Simulation summary

## CuTaS3 in Pnma, orthorhombic
r2SCAN+rVV10 results
total magnetic moment per atom: 0.00 Bohr magnetons per atom

## KGdPt6B2 in P6/mmm
r2SCAN meta-GGA results
total magnetic moment per atom: 0.72 Bohr magnetons per atom

## LiLu2NbO6 in Pmn2_1, orthorhombic
r2SCAN meta-GGA results
total magnetic moment per atom: 0.00 Bohr magnetons per atom

## Tl2TeCl6 in Fm-3m, cubic
r2SCAN+rVV10 results
total magnetic moment per atom: 0.00 Bohr magnetons per atom

## CaPdSi3 in I4mm, tetragonal
r2SCAN meta-GGA results
total magnetic moment per atom: 0.00 Bohr magnetons per atom

## HfTe3 in P2_1/m, monoclinic
rev-vdW-DF2 results
total magnetic moment per atom: 0.00 Bohr magnetons per atom

## Ba2Mg3GeSb2 in P6_3/mmc, hexagonal
r2SCAN meta-GGA results
total magnetic moment per atom: 0.00 Bohr magnetons per atom

## KLi2As in Pmmn, orthorhombic
r2SCAN+rVV10 results
total magnetic moment per atom: 0.00 Bohr magnetons per atom

## P4N3Cl11 in R3, rhombohedral
r2SCAN+D4 results
total magnetic moment per atom: 0.00 Bohr magnetons per atom

## SrAg2Ge2 in I4/mmm, tetragonal
r2SCAN meta-GGA results
total magnetic moment per atom: 0.00 Bohr magnetons per atom

## BaMgS4 in P4/nbm, tetragonal
r2SCAN meta-GGA results
total magnetic moment per atom: 0.00 Bohr magnetons per atom

## Ba2Lu2ZrO7 in C2/m, monoclinic
HSE06 hybrid DFT results
total magnetic moment per atom: 0.00 Bohr magnetons per atom

## NH4P4NH2I8 in P1
r2SCAN+D4 results
total magnetic moment per atom: 0.00 Bohr magnetons per atom

## Gd2UO4Se in R-3m, rhombohedral
r2SCAN meta-GGA results
total magnetic moment per atom: 1.50 Bohr magnetons per atom

## CaTl2Bi2Se2 in R-3m, rhombohedral
r2SCAN+rVV10 results
total magnetic moment per atom: 0.00 Bohr magnetons per atom

## SrAuBi in P4/nmm, tetragonal
r2SCAN+rVV10 results
total magnetic moment per atom: 0.00 Bohr magnetons per atom

## Sc2NiAs in Amm2, orthorhombic
r2SCAN meta-GGA results
total magnetic moment per atom: 0.00 Bohr magnetons per atom

## LiAgBe4 in F-43m, cubic
r2SCAN+rVV10 results
total magnetic moment per atom: 0.00 Bohr magnetons per atom

## Pd5Tl in P-62m
r2SCAN meta-GGA results
total magnetic moment per atom: 0.00 Bohr magnetons per atom

## LuHSe in P-6m2
r2SCAN meta-GGA results
total magnetic moment per atom: 0.00 Bohr magnetons per atom

## Na4CO4 in I-42m, tetragonal
HSE06 hybrid DFT results
total magnetic moment per atom: 0.00 Bohr magnetons per atom

## CdRh2Se4 in Fd-3m
r2SCAN meta-GGA results
total magnetic moment per atom: 0.00 Bohr magnetons per atom

## Ag3Sn in Pmm2, orthorhombic
r2SCAN meta-GGA results
total magnetic moment per atom: 0.00 Bohr magnetons per atom

## TmRh3B2 in P6/mmm
r2SCAN meta-GGA results
remark: 4f moments left out
total magnetic moment per atom: 0.00 Bohr magnetons per atom

## BaFe2(PO4)2 in P-1, triclinic
r2SCAN meta-GGA results
total magnetic moment per atom: 0.00 Bohr magnetons per atom

## SrAuSb in P6_3/mmc, hexagonal
HSE06 hybrid DFT results
total magnetic moment per atom: 0.00 Bohr magnetons per atom

## PbBiU4N4 in P4/mmm
r2SCAN+rVV10 results
total magnetic moment per atom: 0.61 Bohr magnetons per atom

## GdSiTe3 in R-3, rhombohedral
r2SCAN+rVV10 results
total magnetic moment per atom: 0.00 Bohr magnetons per atom

## LuNbB4 in P6/mmm, hexagonal
r2SCAN meta-GGA results
total magnetic moment per atom: 0.00 Bohr magnetons per atom

## LuSeF in Pnma, orthorhombic
r2SCAN meta-GGA results
total magnetic moment per atom: 0.00 Bohr magnetons per atom

## Cs3Na3Bi2 in R-3m
r2SCAN+rVV10 results
total magnetic moment per atom: 0.00 Bohr magnetons per atom

## Mg15Os6Sb2H36 in Pm, monoclinic
r2SCAN meta-GGA results
total magnetic moment per atom: 0.00 Bohr magnetons per atom